| Formula | Symmetry | Method | Result |
|---|---|---|---|
| GaI | No. 12 | HSE06+D3(BJ) | unit cell volume 286.5 Å³; number of atoms in the cell 8 |
| LaScS2 | No. 160 | AM05 | unit cell volume (hexagonal axes) 249.9 Å³; number of formula units Z 3; volume per atom 20.83 Å³ |
| hexagonal NbB2 | - | r2SCAN | unit cell volume (Z = 1) 28.04 Å³; volume per atom 9.346 Å³ |
| Cd6S5Se | P-4m2 | PBEsol | cell volume 302.9 Å³; number of atoms in the cell 12 |
| Nb5WC3N3 | No. 156 | r2SCAN | unit cell volume (12 atoms) 132.3 Å³ |
| AgAu5Ge | No. 123 | r2SCAN | volume of the conventional unit cell (7 atoms) 127.6 Å³ |
| YB | P63/mmc | LDA | unit cell volume 129.3 Å³; number of atoms in the cell 8; volume per atom 16.16 Å³ |
| Cd2Sn2BiAs3 | C2 | SOGGA | volume of the unit cell (16 atoms) 474.8 Å³ |
| WP2 | Cmc21 | r²SCAN+rVV10 | unit cell volume 176.3 Å³; number of formula units Z 4 |
| MnF3 | No. 221 | r²SCAN+U | volume of the unit cell 56.48 Å³; number of atoms in the cell 4 |
| ZrPtC | F-43m | r2SCAN | cell volume V 173.9 Å³; number of atoms in the cell 12 |
| LaSeH | P-6m2 | r2SCAN | cell volume (3 atoms) 59.82 Å³ |